Simulation summary

TiMoP in P-62m / r2SCAN meta-GGA / density 6.78 g/cm³ / energy above competing phases -117 meV/atom / cohesive energy 5.56 eV/atom / states at Fermi level 0.34 per eV per atom
monoclinic TaVTe₃ in C2/m / r²SCAN+rVV10 / elastic constant (C11) 38.9 GPa / elastic constant (C12) 18.0 GPa / elastic constant (C13) 10.7 GPa / elastic constant (C22) 76.6 GPa / elastic constant (C23) 10.2 GPa / elastic constant (C33) 154 GPa
cubic tungsten trisulfide (WS₃) in Pm3̄m, +1% [111] uniaxial strain / PET-OMat-S (machine-learned potential) / volume 25.7 Å³/atom
LiRuF6 in P312, +3% biaxial strain in the (11-20) plane / r2SCAN meta-GGA / volume 12.3 Å³/atom
Ba4Nd4Zn3PtO15 in P63mc / r2SCAN meta-GGA / distance to the next valence band 0.00 eV
monoclinic sodium silicide (NaSi) in C2/c / r²SCAN+SOC / undoped Seebeck coefficient with scattering by density of states (900 K) -441 μV/K
tetragonal SrMg₂PtAu in I4mm / r2SCAN meta-GGA / states at the Fermi level 0.38 per eV per atom
TaNb2MoSe8 in Pmm2, neutral Mo-on-Se antisite (site 4 of 4), 24-atom cell, from the pure elements / rev-vdW-DF2 / defect formation energy 3.86 eV